r2SCAN+rVV10 gives the (10-1) surface plane of UO2(SeO3) in P21/m, No. 11 (terminated by 2 O over O2Se) a calculated band gap at the surface of 1.70 eV.
hybrid DFT (HSE06) gives Ba4ScNb3O12 in Im-3m a magnitude of the largest Nb magnetic moment within atomic spheres of 0.30 μ_B.
DFT (r2SCAN) gives Sr2PdCuAl4 in Amm2 a main component V_zz of the EFG tensor at Pd of 6.77 ×10²¹ V/m², an asymmetry parameter of the electric field gradient at Pd of 0.25, a Pd quadrupolar coupling constant C_Q (absolute value) of 108 MHz, a highest-frequency Pd NQR line of 32.0 MHz, a main component V_zz of the EFG tensor at Cu of -1.92 ×10²¹ V/m² and an asymmetry parameter of the electric field gradient at Cu of 0.96.
DFT (r2SCAN) gives TaMo2SiC4 in P3m1 a mean density of states in a window of roughly ±0.2 eV centred on E_F of 0.248 states/eV per atom.
DFT (r2SCAN) gives MnCu2SnTe3Se in Cm, No. 8 an average volume per atom of 28 A^3/atom.
DFT (r2SCAN) gives Ta6W5Cr in Immm, No. 71 a main component V_zz of the EFG tensor at Cr of 0.58 ×10²¹ V/m², an asymmetry parameter of the electric field gradient at Cr of 0.36, a Cr quadrupolar coupling constant C_Q (absolute value) of 2.12 MHz and a highest-frequency Cr NQR line of 1.08 MHz.
r2SCAN+rVV10 gives Ag8Se6S in Pm-3, No. 200 an average atomic basin volume of silver from Bader analysis of 21.6 Å³, an average atomic basin volume of selenium from Bader analysis of 26.6 Å³ and an average atomic basin volume of sulfur from Bader analysis of 19.7 Å³.
r2SCAN+rVV10 with HSE06 band edges predicts that the Fm-3m KH (100)/I41/a SrZnF4 (001) heterojunction has a VBO (KH relative to SrZnF4) of 4.39 eV and a CBO (KH relative to SrZnF4) of 1.24 eV.
hybrid DFT (HSE06) gives the F-43m SiGe (110)/P-4m2 InGaP2 (100) [zincblende (110)] heterojunction, fit 3 (remark: this method missed its lab check) a VBO (SiGe relative to InGaP2) of 0.60 eV and a CBO (SiGe relative to InGaP2) of -0.17 eV.
r2SCAN+rVV10 with HSE06 band edges gives Te incorporated on the I sublattice in HfI4 in C2/c, No. 15 (8f site, fractional coordinates 0.17, 0.12, 0.37) a photoluminescence linewidth at 300 K for recombination of a conduction-band electron with the defect in charge state 0 of 0.40 eV.
DFT (r2SCAN) predicts that SrPt2Al in Pnma has a R(450 nm) of 57 %, a R(550 nm) of 56 %, a R(633 nm) of 56 % and a R(650 nm) of 56 %.
r2SCAN+U gives ThV2O6 in C2/m, No. 12 a conduction-band effective mass of 5.30 m_0.
HSE06 with spin-orbit coupling gives AgCuAl2Te4 in I-4, No. 82 a difference between the direct and fundamental band gaps (HSE06+SOC) of 0.00 eV and a SOC-induced band gap narrowing (HSE06) of 0.21 eV.
r2SCAN+SOC predicts that ZnTe in P63/mmc has a mean density of states in a window of roughly ±0.4 eV centred on E_F of 0.287 states/eV per atom.
PET-OMat-S (machine-learned potential) gives VMn8 in I4/mmm a wavenumber of the lowest-lying optical phonon at the Brillouin zone centre (negative if imaginary) of -57.18 1/cm.
DFT (r2SCAN) gives TiPd8Sn2 in C2/m, No. 12 an unscreened Drude plasma energy of 3.17 eV, a minimum principal-axis bare plasma energy ħω_p,min of 2.75 eV, a −ε′/ε″ (633 nm) of 0.23, a percentage of solar radiation absorbed by an opaque slab of 37 %, a daylight transmittance of a 10 nm film of 17 % and a spectral extent of optical hyperbolicity of 0.00 eV.